We ran GGA-PBEsol on ordered BeS0.5Te0.5 (I-42d, #122) (+1.2% biaxial strain in the (001) plane) (remark: without LO-TO splitting) and found that its top optical phonon is 584 cm⁻¹. We ran r²SCAN on SrSe2 (C2/c, #15) and found that its lowest optical phonon at the zone centre (negative if imaginary) is 56.75 cm⁻¹, its mean lattice thermal conductivity at 300 K is 1.713 W/(m K) and its mean lattice thermal conductivity at 300 K with a single isotope of each element is 1.726 W/(m K). We ran PBEsol+DMFT on a (1 0 0)-oriented VTaC2 surface (C2/m, #12) (6.5 Å film) and found that its largest lasting moment of a d shell in the paramagnet is 0.209 μB, its largest instantaneous moment of a d shell is 1.783 μB and its mass enhancement of the quasiparticles is 1.151. When ordered Sn0.5Si0.5O2 (I-4, #82) is calculated with HSE06, the theoretical band gap is 5.24 eV. When Na2Ag2HfTe4 (C2/m, #12) is calculated with r²SCAN+rVV10, the absorption of a small sphere in water (400 to 700 nm) is 12 μm²/μm³ and the absorption of a small sphere in water (700 to 1350 nm) is 1.6 μm²/μm³. When SrGe(PO4)2 (C2/c) is calculated with r²SCAN, the highest phonon frequency is 1231 cm-1, the highest longitudinal phonon frequency at gamma is 1231 cm-1, the mean phonon frequency is 499 cm-1, the Debye temperature of the mean phonon frequency is 958 K, the widest phonon gap is 223 cm-1 and the zero point energy is 92.8 meV/atom. We ran r²SCAN on Ti3Al2O (P4132, #213) and found that its elastic constant (C11) is 310 GPa, its elastic constant (C12) is 82.4 GPa and its elastic constant (C44) is 110 GPa. We ran r²SCAN on YZn2Ga (Cmcm, #63) and found that its lattice constant a is 4.351 Å, its lattice constant b is 10.19 Å, its lattice constant c is 6.565 Å, its density is 6.603 g/cm³ and its mean distance to the nearest neighbour is 2.669 Å. We ran r²SCANh on Bi16Sc15AsO48 (R3) and found that its theoretical band gap with spin-orbit coupling is 2.77 eV, its density is 7.27 g/cm³ and its energy above competing phases is 57 meV/atom. We ran r²SCAN+SOC on Re replacing Ti in B1 TiC (1 in 16) (remark: doubtful) and found that its substitution energy is 2.37 eV. We ran r²SCAN on Cs7Rb2AuO (Cmcm, #63) (wavelength: 633, thickness: 10) and found that its redness a* is 12, its yellowness b* is 43, its chroma C* is 45, its share of sunlight that a flat surface absorbs is 59 %, its transmittance of daylight through a film 10 nm thick is 90 % and its width of the hyperbolic range of photon energy is 0.00 eV. We ran HSE06 with spin–orbit coupling on the InxGa1−xAs (x = 0.1875)/Al0.875Ga0.125As0.1875P0.8125 interface, coherently strained to (001)-oriented GaAs and found that its electron barrier from the first layer into the second is -0.0298 eV, its hole barrier from the first layer into the second is 0.839 eV, its theoretical first layer's gap is 1.03 eV and its theoretical second layer's gap is 1.84 eV. We ran r²SCAN on CoB (Pnma, #62) and found that its states at the Fermi level is 0.11 per eV per atom. When HoAlTeO6 (P-31c, #163) is calculated with r²SCAN, the electron density of states mass is 0.56 m_e, the effective density of conduction states at 300 K is 1.1e+19 per cm³, the distance to the next conduction band is 0.59 eV, the hole mass is 3.8 m_e, the hole density of states mass is 13 m_e and the effective density of valence states at 300 K is 1.2e+21 per cm³. We ran HSE06 on PbCrO(BO3) (Pnma, #62) and found that its theoretical least direct gap is 3.58 eV and its theoretical band gap with spin-orbit coupling is 3.21 eV. We ran r²SCAN+rVV10 on La4RhSe2S (P2/m, #10) and found that its states at the Fermi level per eV per atom of its element (La 5d) is 1.00, its states at the Fermi level per eV per atom of its element (La 4f) is 0.10, its states at the Fermi level per eV per atom of its element (Rh 4d) is 0.30, its states at the Fermi level per eV per atom of its element (Se 4p) is 0.064 and its states at the Fermi level per eV per atom of its element (S 3p) is 0.056. When Ni2RhAl3 (P4/mmm, #123) is calculated with r²SCAN, the wavelength (dip in reflectance) is 410 nm and the reflectance (dip in reflectance) is 35 %. We ran r²SCAN+rVV10 and r²SCAN on In2Te5(I) and found that its elastic constant (C44) is 8.3 GPa, its elastic constant (C55) is 8.7 GPa, its elastic constant (C66) is 12.1 GPa, its elastic constant (C15) is 2.9 GPa, its elastic constant (C25) is 1.1 GPa and its elastic constant (C35) is 1.1 GPa. When KCuPaSe3 (Cmcm, #63) is calculated with r²SCAN+rVV10, the mean Bader basin volume (K) is 21.1 Å³, the mean Bader basin volume (Cu) is 14.7 Å³, the mean Bader basin volume (Pa) is 20.9 Å³ and the mean Bader basin volume (Se) is 33.9 Å³. When Ba2Pd2Ga (C2/c, #15) is calculated with r²SCAN, the width of hyperbolic range is 0.00 eV and the mean interband ε2 from 800 to 2500 nm is 35. We ran r²SCAN on ordered RhSn0.5Ge0.5 (Pmmn, #59) and found that its states at Fermi level with spin-orbit coupling is 0.29 per eV per atom. When Sr2GeP2 (P21/c, #14) is calculated with r²SCAN+rVV10, the bulk over shear modulus is 1.52, the longitudinal sound speed is 4.73 km/s, the transverse sound speed is 2.80 km/s, the mean sound speed is 3.10 km/s, the Debye temperature is 313 K and the minimum lattice thermal conductivity is 0.66 W/(m K). When HfV5 (Cmmm, #65) is calculated with GGA-PBEsol, the lowest optical phonon at the zone centre (negative if imaginary) is 47.99 cm⁻¹. We ran LDA on CuAl2Se4 (I-42m, #121) (remark: doubtful: it includes the strain energy of another functional's geometry) and found that its energy of formation is -0.59 eV per atom. We ran r²SCAN+U on Ni2MnTi3(PO4)6 (R3) and found that its energy above hull is 36 meV/atom and its density is 3.38 g/cm³. We ran r²SCAN+rVV10 on NaTl-type LiGa(111)/cubic GeTe(111) and found that its shortest distance across is 2.62 Å and its interface dipole is -1.89 eV. When MgICl (C2/m, #12) is calculated with r²SCAN+rVV10 shifted to the HSE06 gap, the refractive index at long wavelengths is 1.91, the electronic permittivity is 3.64, the refractive index at 589 nm is 1.95, the birefringence at long wavelengths is 0.035, the birefringence at 589 nm is 0.041 and the Abbe number is 30. When O replacing S in SiS2 (P21/c, #14) (site 4e at 0.25 0.14 0.49) is calculated with r²SCAN+rVV10 with HSE06 band edges, the zero phonon line (electron capture at charge +1) is 3.91 eV, the relaxation energy (electron capture at charge +1) is 0.46 eV, the mean phonon energy (electron capture at charge +1) is 48 meV, the lower bound on the Huang Rhys factor (electron capture at charge +1) is 9.6, the classical barrier to nonradiative capture (electron capture at charge +1) is 6.52 eV and the emission peak if radiative (electron capture at charge +1) is 3.45 eV. We ran HSE06 on a (0 1 0)-oriented Nb2TiVO8 surface (Cmmm, #65) (10.0 Å film) (remark: doubtful: it includes the strain energy of another functional's geometry) and found that its surface energy is 0.38 J/m². We ran HSE06 on BaAg2MnBr8 (P-1, #2) and found that its theoretical least direct gap is 1.04 eV. We ran r²SCAN on Ca3Ag4Zn4 (C2/m) and found that its reflectance (450 nm) is 74 %, its reflectance (550 nm) is 76 %, its reflectance (633 nm) is 78 % and its reflectance (650 nm) is 78 %. We ran HSE06 on InSnVCl6 (P312, #149) and found that its theoretical band gap is 1.66 eV.